formula, symmetry, functional, elongation at peak tensile stress [%], ideal tensile strength in the [001] direction [GPa]
Ti4MoC4, I4/m, DFT-r2SCAN, 24, 33.0
NiZnAl4, I41/amd, DFT-r2SCAN, 36, 20.05